{"compound": "MgMn2Sn2Sr", "space_group": "P4/nmm, no. 129", "method": "a study of an altermagnet's splitting in HSE06 (with r2SCAN's k-mesh correction)", "remark": "from a coarse k-mesh", "mean altermagnetic splitting in HSE06 [eV]": 0.077}
{"compound": "magnesium metavanadate (MgV2O6)", "space_group": "C2, no. 5", "method": "r2SCAN+U", "density [g/cm³]": 1.83}
{"compound": "Ag3BiIn2O6", "space_group": "C2/m, no. 12", "system": "substitutional Al impurity at the In site, 1 out of 6", "method": "DFT (PBEsol)", "lattice constant a [Å]": 5.793, "lattice constant b [Å]": 10.04, "lattice constant c [Å]": 6.567, "mean distance from the doped site to its 6 nearest neighbours [Å]": 1.964, "change in volume per atom [%]": -3.124}
{"compound": "CuLiNaSb", "space_group": "F-43m, no. 216", "method": "r2SCAN meta-GGA", "energy of formation [eV/atom]": -0.4}
{"compound": "boron triiodide (BI3)", "space_group": "P6_3/m, no. 176", "method": "HSE06 hybrid DFT", "calculated band gap [eV]": 3.5}
{"compound": "Ta2RuN3", "space_group": "P-62m", "method": "r2SCAN+SOC", "resistivity times mean free path, ρλ (along c) [10⁻¹⁶ Ω m²]": 9.457}
{"compound": "rhodium(III) sulfide (Rh2S3)", "space_group": "Pbcn, no. 60", "method": "r2SCAN meta-GGA", "share of the lattice thermal conductivity that is tunnelling between modes at 300 K by the Boltzmann equation in r2SCAN [%]": 1, "ratio of the best direction's lattice thermal conductivity to the worst's at 300 K by the Boltzmann equation in r2SCAN": 1.35, "lattice thermal conductivity in its worst direction at 300 K by the Boltzmann equation in r2SCAN [W/(m K)]": 17.70, "mean width of the phonons, as a share of their frequency, at 300 K by the Boltzmann equation in r2SCAN [%]": 0.4, "lattice thermal conductivity in its best direction at 300 K by the Boltzmann equation in r2SCAN [W/(m K)]": 23.94, "free path beyond which half of the heat is carried at 300 K by the Boltzmann equation in r2SCAN [nm]": 110.2}
{"compound": "CPbSc3", "space_group": "Pm-3m, no. 221", "method": "r2SCAN meta-GGA", "logarithmic mean energy of the phonons that couple in r2SCAN [meV]": 27.7, "product of λ and the phonons' mean square energy [meV²]": 211}